Calculated properties

formula	space group	theory	remark	result
CaCu2	Imma	DFT-r2SCAN	-	total magnetic moment 0.00 μB/formula unit
tetragonal LuCu2O4	I4_1/a, No. 88	DFT-HSE06	other calculations of this phase find no net moment	total magnetic moment 1.00 μB per formula unit
orthorhombic KZnAs	Pnma, No. 62	HSE06+D3	-	magnetic moment 0.00 μB/formula unit
orthorhombic Li3NiMnAlMo2O8	C222, No. 21	r2SCAN+U	-	total magnetic moment per formula unit 0.00 Bohr magnetons
tetragonal Li3Sc5Co4	P4/mmm, No. 123	DFT-r2SCAN	-	total spin moment 1.36 μB per formula unit
hexagonal YNiZn4	P6_3/mmc, No. 194	DFT-r2SCAN	-	total magnetic moment 0.00 μB per formula unit
hexagonal WVMo2S8	P-6m2, No. 187	DFT (LDA)	-	total spin moment per formula unit 0.03 μB
hexagonal LaPd2In	P6_3/mmc, No. 194	DFT-PBE	-	net moment 0.00 μB/formula unit
Sr4AgZn2	I4/mmm	DFT-r2SCAN	-	net magnetic moment 0.00 μB/formula unit
rhombohedral KVSe2	R-3m, No. 166	DFT-r2SCAN	the magnetic order is undecided	total magnetic moment 2.0 μB per formula unit
cubic InI	Fm-3m, No. 225	optB86b-vdW	-	total magnetic moment 0.00 μB per formula unit
tetragonal VCr2B2	P4_2/mnm, No. 136	DFT-r2SCAN	-	net magnetic moment 0.00 μB/formula unit